Calculated properties

Q: What does r2SCAN+rVV10 give for HgIK (P4/nmm, #129)?
A: The density-of-states mass of conduction electrons is 0.80 mₑ, the conduction-band effective DOS at 300 K is 1.8e+19 cm^-3, the energy distance from the lowest conduction band to the next is 0.00 eV, the hole eff. mass is 0.38 mₑ, the hole density-of-states effective mass is 1.0 mₑ and the hole effective density of states (Nv) at 300 K is 2.5e+19 cm^-3.

Q: What does r2SCAN+rVV10 give for a (101)-oriented Ba<sub>8</sub>Bi<sub>4</sub>F<sub>2</sub>O surface (I4/mmm, #139) (BaO-terminated, with Ba beneath, from the bulk band edges)?
A: The surface electron affinity is 1.8 eV.